Q: What does r2SCAN+rVV10 give for C20H26N4NiO8 (space group P-1)?
A: The energy above hull is 228 meV/atom, the cohesive energy is 4.74 eV/atom and the density is 1.64 g/cm³.

Task: estimate the r2SCAN+U result for Co<sub>3</sub>V(PO<sub>4</sub>)<sub>4</sub> (space group #6).
Answer: energy above hull 78 meV/atom and density 3.75 g/cm³

Q: What does r2SCAN+rVV10 give for CsPdH (space group Cmcm)?
A: The energy above hull is 0.0 meV/atom, the cohesive energy is 2.80 eV/atom and the density is 5.22 g/cm³.

Q: What does r2SCAN+rVV10 give for C<sub>12</sub>H<sub>9</sub>CoO<sub>4</sub> (space group #15)?
A: The energy above hull is 222 meV/atom, the cohesive energy is 5.28 eV/atom and the density is 1.95 g/cm³.

Q: What does r2SCAN+rVV10 give for C<sub>19</sub>H<sub>13</sub>ClO (space group #7)?
A: The energy above hull is 203 meV/atom, the cohesive energy is 5.36 eV/atom and the density is 1.41 g/cm³.

Task: estimate the r2SCAN+rVV10 result for YInBr4 (space group C2/m).
Answer: energy above hull 53 meV/atom, cohesive energy 3.78 eV/atom and density 4.19 g/cm³

Task: estimate the r2SCAN+U result for LiTi<sub>3</sub>O<sub>6</sub> (space group #8).
Answer: energy above hull 5 meV/atom and density 3.92 g/cm³

Q: What does r2SCAN+rVV10 give for LiTl2RuCl6 (space group P-3m1)?
A: The energy above hull is 8 meV/atom, the cohesive energy is 3.36 eV/atom, the density is 5.10 g/cm³ and the formation energy with spin-orbit coupling is -1.233 eV/atom.

Q: What does r2SCAN+rVV10 give for Ba<sub>3</sub>BiO<sub>3</sub>Cl<sub>3</sub> (space group #62)?
A: The energy above hull is 0.0 meV/atom, the cohesive energy is 4.86 eV/atom, the density is 5.11 g/cm³ and the formation energy with spin-orbit coupling is -2.659 eV/atom.

Q: What does r2SCAN+rVV10 give for K4La3PuTe8 (space group R-3m)?
A: The energy above hull is 1 meV/atom, the cohesive energy is 4.18 eV/atom, the density is 5.03 g/cm³ and the formation energy with spin-orbit coupling is -1.661 eV/atom.

Task: estimate the r²SCAN result for Na<sub>2</sub>Ca<sub>3</sub>Si<sub>6</sub>O<sub>16</sub> (space group #2).
Answer: energy above hull 1 meV/atom, cohesive energy 6.10 eV/atom and density 2.74 g/cm³

Q: What does r²SCAN give for LaYbO3 (space group Pnma)?
A: The energy above hull is 0.0 meV/atom, the cohesive energy is 6.47 eV/atom, the density is 8.10 g/cm³ and the formation energy with spin-orbit coupling is -3.602 eV/atom.

When ZnFe2O4 (franklinite, spinel, Fd-3m) is measured, the density is 5.32 g/cm³ (specific gravity of mineral).
Q: What does r2SCAN+U give for zinc ferrite (space group #160)?
A: The energy above hull is 18 meV/atom and the density is 5.34 g/cm³.

Task: estimate the r²SCAN result for CsAg<sub>3</sub>Cd<sub>4</sub>F<sub>12</sub> (space group #204).
Answer: energy above hull 39 meV/atom, cohesive energy 3.32 eV/atom and density 6.02 g/cm³

Task: estimate the r2SCAN+U result for Ca<sub>2</sub>TiWO<sub>6</sub> (space group #14).
Answer: energy above hull 51 meV/atom and density 5.83 g/cm³

Task: estimate the r2SCAN+rVV10 result for Rb<sub>5</sub>SrNbAs<sub>4</sub> (space group #9).
Answer: energy above hull 0.0 meV/atom, cohesive energy 3.04 eV/atom and density 3.85 g/cm³